Computed values

| Crystal | Space group | System | Theory | Result |
|---|---|---|---|---|
| AgCuSn2 | P3m1 | - | DFT (PBEsol) | E$_f$ 0.15 eV per atom |
| NaBaSb | Pnma | - | r2SCAN+rVV10 | average volume per atom 34.5 Å³ per atom |
| Sr$_3$BaN$_2$Cl$_2$ | R3m, No. 160 | - | r2SCAN+rVV10 | density 4.37 g cm⁻³; decomposition energy (negative if stable) 5 meV atom⁻¹; cohesive energy 4.26 eV per atom |
| Hf2TiN3 | P-3m1 | (10-10) surface, 5.5 Å film | DFT (PBE) | average distance from each atom to its closest neighbor 2.026 Å; slab thickness d between the centres of the outermost atoms 4.205 Å; separation of the closest pair of atoms 1.926 Å |
| rock-salt strontium selenide | Fm$\bar{3}$m, No. 225 | +1.5% biaxial strain in the (001) plane | PET-OMat-S (machine-learned potential) | average κ$_L$ at 300 K 9.424 W m⁻¹ K⁻¹; lattice thermal conductivity κ$_⊥$ (normal to c) at 300 K 8.543 W m⁻¹ K⁻¹; κ$_{ph}$ ∥ c at 300 K 11.19 W m⁻¹ K⁻¹; direction-averaged lattice contribution to the thermal conductivity at 300 K with every element isotopically pure 9.846 W m⁻¹ K⁻¹ |
| double perovskite barium indium tantalate | - | - | an optimally tuned hybrid with spin-orbit coupling | calculated E$_{gap}$ 6.45 eV |
| HfAl2 | Cmmm | - | DFT (PBEsol) | magnetic moment per atom 0.00 μB per atom |
| Sn$_{19}$Ga$_4$Rb$_4$ | P$\bar{4}$3n, No. 218 | - | r2SCAN+rVV10 | magnetic moment per atom 0.00 μB per atom |